Calculated properties

[HISS+SOC] TlBaS6I (P-6m2): conventional cell volume = 293.1 Å³, number of atoms in the cell = 9
[DFT-PBEsol] SnGeSb4Te8 (Cm): unit cell volume (28 atoms) = 900.0 Å³
[DFT-r2SCAN] V5Si2N8 (P-6m2): cell volume = 143.1 Å³, number of atoms in the cell = 15
[DFT-PBE] LaNi2P2 (I4/mmm): unit cell volume = 157.4 Å³, number of formula units Z = 2, volume per atom = 15.74 Å³
[SevenNet-l3i5 (machine-learned potential)] PbScO2Cl (I4mm): unit cell volume = 183.9 Å³, number of atoms in the cell = 10
[DFT-HSE06] HoBiAs2O8 (I-4m2): unit-cell volume (24 atoms) = 325.7 Å³
[DFT-PBEsol] La2Co2PbSi (P4mm): cell volume = 128.4 Å³, number of formula units Z = 1
[DFT-r2SCAN] AgNaIn2Te4 (I-42m): cell volume V (16 atoms) = 574.8 Å³
[TM] CoPd2Si6 (P-3m1): cell volume V = 130.0 Å³, number of atoms in the cell = 9
[DFT-r2SCAN] Y-Pt-Al compound Y2Pt4Al3 (Cmce): unit cell volume (Z = 4) = 639.0 Å³
[DFT-r2SCAN] Ba-Mg-In compound Ba5MgIn4 (P4/mmm): volume of the unit cell = 394.2 Å³, number of formula units Z = 1, volume per atom = 39.42 Å³
[DFT-r2SCAN] CdNaO2 (P4/mmm): cell volume V = 48.50 Å³, number of formula units Z = 1